First-principles data

Task: estimate the PBE result for intermetallic CuPdNiGa (space group F-43m).
Answer: conventional cell volume (Z = 4) 209.6 Å³

Task: estimate the r2SCAN result for B4O8Si (space group C2).
Answer: unit cell volume (26 atoms) 210.9 Å³ and volume per atom 8.110 Å³

Q: What does PBEsol give for CHf4N2 (space group Cmme)?
A: The cell volume V (28 atoms) is 371.2 Å³.

Q: What does MACE-MPA-0 (machine-learned potential) give for strontium hafnium titanium oxide (Sr2HfTiO6) (space group Pmm2)?
A: The conventional cell volume is 134.0 Å³ and the number of atoms in the cell is 10.